First-principles data

Formula, Symmetry, Theory, Remark, Result
monoclinic AlIr(OH)₆, "P2₁, monoclinic", hybrid DFT (HSE06), -, calculated direct gap Eg^dir 4.76 eV
triclinic LiMoS₂, "P-1, triclinic", hybrid DFT (HSE06), -, calculated direct gap Eg^dir 1.63 eV; calculated SOC-corrected band gap 1.61 eV
tetragonal ZnGa₂HfN₄, "I-42m, tetragonal", hybrid DFT (HSE06), -, calculated direct gap Eg^dir 3.89 eV; density 7.34 g/cm^3; decomposition energy (negative if stable) 103 meV per atom
orthorhombic Cs₈As₂Te, "Immm, orthorhombic", hybrid DFT (HSE06), -, calculated direct gap Eg^dir 1.23 eV; calculated SOC-corrected band gap 0.96 eV; calculated smallest direct gap including spin–orbit coupling (SOC) 1.20 eV
tetragonal MgFeRhO₄, "P4₁22, tetragonal", hybrid DFT (HSE06), -, calculated direct gap Eg^dir 2.61 eV
C6H16Cl4N2O4Pd, P-1, hybrid DFT (HSE06), -, calculated direct gap Eg^dir 3.59 eV; calculated SOC-corrected band gap 3.49 eV
rhombohedral TlReF₆, "R-3m, rhombohedral", DFT (r2SCAN), -, calculated direct gap Eg^dir 0.52 eV; calculated SOC-corrected band gap 0.00 eV
rhombohedral CuSc₂PS₂, "R3m, rhombohedral", hybrid DFT (HSE06), -, calculated direct gap Eg^dir 1.96 eV
rhombohedral Rb₃Sc₃HfSe₈, "R-3m, rhombohedral", r2SCAN+rVV10, -, calculated direct gap Eg^dir 1.44 eV; calculated SOC-corrected band gap 1.29 eV
monoclinic Na₃Pr₂TmSe₆, "C2/m, monoclinic", hybrid DFT (HSE06), 4f levels left out, calculated direct gap Eg^dir 2.93 eV
LiZn2V3O8, C2/c, hybrid DFT (HSE06), -, calculated direct gap Eg^dir 2.15 eV
monoclinic Ag₃Cd₂RuO₆, "C2/m, monoclinic", DFT (r2SCAN), -, calculated direct gap Eg^dir 0.75 eV